First-principles data

We ran r2SCAN+rVV10 on Sr6TeSe2S3 [C2/m] and found that its strontium phonon band centre is 118 cm^-1, its tellurium phonon band centre is 105 cm^-1, its selenium phonon band centre is 122 cm^-1 and its sulfur phonon band centre is 192 cm^-1.

We ran r2SCAN+rVV10 on AlGeTe₃ [#162] and found that its aluminum phonon band centre is 215 cm^-1, its germanium phonon band centre is 193 cm^-1 and its tellurium phonon band centre is 102 cm^-1.

When GeV₂O₆ [#2] is calculated with r2SCAN+U, the germanium phonon band centre is 268 cm^-1, the vanadium phonon band centre is 307 cm^-1 and the oxygen phonon band centre is 482 cm^-1.

We ran r2SCAN+rVV10 on Sr2CaBi2 [P-3m1] and found that its strontium phonon band centre is 104 cm^-1, its calcium phonon band centre is 120 cm^-1 and its bismuth phonon band centre is 68 cm^-1.

When Ba₂NiRuO₆ [#166] is calculated with r2SCAN+U, the barium phonon band centre is 94 cm^-1, the nickel phonon band centre is 221 cm^-1, the ruthenium phonon band centre is 258 cm^-1 and the oxygen phonon band centre is 366 cm^-1.

We ran r2SCAN+rVV10 on RbDyZnTe₃ [#63] and found that its rubidium phonon band centre is 68 cm^-1, its dysprosium phonon band centre is 92 cm^-1, its zinc phonon band centre is 128 cm^-1 and its tellurium phonon band centre is 100 cm^-1.

We ran r2SCAN meta-GGA on HfS2 [P21/m] and found that its hafnium phonon band centre is 118 cm^-1 and its sulfur phonon band centre is 267 cm^-1.

When Ruddlesden-Popper SrSm₂Al₂O₇ is calculated with r2SCAN meta-GGA, the strontium phonon band centre is 149 cm^-1, the samarium phonon band centre is 146 cm^-1, the aluminum phonon band centre is 436 cm^-1 and the oxygen phonon band centre is 437 cm^-1.

When LiTl₂RhBr₆ [#164] is calculated with r2SCAN+rVV10, the lithium phonon band centre is 255 cm^-1, the thallium phonon band centre is 32 cm^-1, the rhodium phonon band centre is 196 cm^-1 and the bromine phonon band centre is 109 cm^-1.

When Ca₂ZrSi₄O₁₂ [#11] is calculated with r2SCAN meta-GGA, the calcium phonon band centre is 191 cm^-1, the zirconium phonon band centre is 234 cm^-1, the silicon phonon band centre is 601 cm^-1 and the oxygen phonon band centre is 492 cm^-1.

We ran r2SCAN+rVV10 on Sr3P2 [I-42d] and found that its strontium phonon band centre is 110 cm^-1 and its phosphorus phonon band centre is 201 cm^-1.

When Ag₂SiP₂ [#122] is calculated with r2SCAN meta-GGA, the silver phonon band centre is 78 cm^-1, the silicon phonon band centre is 346 cm^-1 and the phosphorus phonon band centre is 298 cm^-1.

When TlAuCl4 [C2/c] is calculated with r2SCAN+rVV10, the thallium phonon band centre is 38 cm^-1, the gold phonon band centre is 115 cm^-1 and the chlorine phonon band centre is 181 cm^-1.

We ran r2SCAN+rVV10 on rock-salt RbI [Fm-3m] and found that its rubidium phonon band centre is 69 cm^-1 and its iodine phonon band centre is 55 cm^-1.

We ran r2SCAN+rVV10 on α-SnO [#129] and found that its mean phonon frequency is 251 cm^-1, its Debye temperature Θ_D based on the mean phonon frequency ⟨ω⟩ is 481 K, its largest phonon band gap is 0 cm^-1, its zero-point energy correction is 46.6 meV per atom and its heat capacity per unit mass at constant volume and 298 K is 0.319 J/(g K). In the lab, SnO (P4/nmm) shows a Debye temperature of 229 K (for Sn, Mössbauer Debye temperature of Sn site, Mössbauer spectroscopy).

We ran r2SCAN meta-GGA on Y₂(CN₂)₃ [#12] and found that its yttrium phonon band centre is 176 cm^-1, its carbon phonon band centre is 871 cm^-1 and its nitrogen phonon band centre is 587 cm^-1.

We ran r2SCAN meta-GGA on Ba₂CuO₂F₂ [#139] and found that its barium phonon band centre is 110 cm^-1, its copper phonon band centre is 217 cm^-1, its oxygen phonon band centre is 356 cm^-1 and its fluorine phonon band centre is 174 cm^-1.

When ordered Ba₃As₀.₅P₁.₅ [#146] is calculated with r2SCAN+rVV10, the barium phonon band centre is 77 cm^-1, the arsenic phonon band centre is 111 cm^-1 and the phosphorus phonon band centre is 182 cm^-1.

We ran r2SCAN+U on beta-KCeF₄ and found that its potassium phonon band centre is 141 cm^-1, its cerium phonon band centre is 145 cm^-1 and its fluorine phonon band centre is 252 cm^-1.

We ran r2SCAN+U on double perovskite Ca₂CrTaO₆ and found that its calcium phonon band centre is 211 cm^-1, its chromium phonon band centre is 322 cm^-1, its tantalum phonon band centre is 185 cm^-1 and its oxygen phonon band centre is 439 cm^-1.

We ran r2SCAN meta-GGA on Cs₄Cu₃F₁₀ [#5] and found that its cesium phonon band centre is 64 cm^-1, its copper phonon band centre is 209 cm^-1 and its fluorine phonon band centre is 245 cm^-1.

We ran r2SCAN+rVV10 on CaIn₂SnTe₄ [#10] and found that its calcium phonon band centre is 160 cm^-1, its indium phonon band centre is 74 cm^-1, its tin phonon band centre is 72 cm^-1 and its tellurium phonon band centre is 81 cm^-1.

When Hg₃Te₂S [#36] is calculated with r2SCAN+rVV10, the mean phonon frequency is 103 cm^-1, the Debye temperature Θ_D based on the mean phonon frequency ⟨ω⟩ is 198 K, the largest phonon band gap is 85 cm^-1, the zero-point energy correction is 19.2 meV per atom and the heat capacity per unit mass at constant volume and 298 K is 0.163 J/(g K).

We ran r2SCAN meta-GGA on EuZnAsF [#129] and found that its europium phonon band centre is 93 cm^-1, its zinc phonon band centre is 131 cm^-1, its arsenic phonon band centre is 150 cm^-1 and its fluorine phonon band centre is 246 cm^-1.